| Formula | Space group | Method | Result |
|---|---|---|---|
| ScCoIrSn | F-43m, cubic | r²SCAN | states at Fermi level with spin-orbit coupling 0.27 per eV per atom |
| Sc4Hf2C3S3 | C2/c | r²SCAN | states at Fermi level with spin-orbit coupling 0.28 per eV per atom; cohesive energy with spin-orbit coupling 6.53 eV/atom |
| Li3Au | Fm-3m, cubic | r²SCAN | states at Fermi level with spin-orbit coupling 0.31 per eV per atom |
| Zr2VAuN | P4/mmm, tetragonal | r²SCAN | states at Fermi level with spin-orbit coupling 0.38 per eV per atom |
| Hf4Ti3 | P63/m, hexagonal | r²SCAN | states at Fermi level with spin-orbit coupling 0.86 per eV per atom; cohesive energy with spin-orbit coupling 5.40 eV/atom |
| SrAu2ZnAl | I-4m2, tetragonal | r²SCAN | states at Fermi level with spin-orbit coupling 0.48 per eV per atom |
| Zr4BiSbAs2 | P-6m2, hexagonal | r²SCAN | states at Fermi level with spin-orbit coupling 0.27 per eV per atom |
| Sc6GaBi2 | P-62m, hexagonal | r²SCAN | states at Fermi level with spin-orbit coupling 0.67 per eV per atom |
| LaYTe2 | R3m, rhombohedral | r2SCAN+rVV10 | states at Fermi level with spin-orbit coupling 0.37 per eV per atom |
| Y6C2TeSe3 | C2/m | r²SCAN | states at Fermi level with spin-orbit coupling 0.36 per eV per atom |
| Be2MnI8 | C2/m, monoclinic | r2SCAN+U+rVV10 | states at Fermi level with spin-orbit coupling 0.49 per eV per atom |
| LaAg2Au2 | I4/mmm, tetragonal | r²SCAN | states at Fermi level with spin-orbit coupling 0.40 per eV per atom |
| LaTh3Se4 | Cmmm, orthorhombic | r2SCAN+rVV10 | states at Fermi level with spin-orbit coupling 0.61 per eV per atom |
| Ba2Al7Sn | P-4m2, tetragonal | r²SCAN | states at Fermi level with spin-orbit coupling 0.22 per eV per atom |
| Ag2CuTeS4 | I-4 | r²SCAN | states at Fermi level with spin-orbit coupling 0.55 per eV per atom |
| LaAuGe3 | I4mm, tetragonal | r²SCAN | states at Fermi level with spin-orbit coupling 0.40 per eV per atom |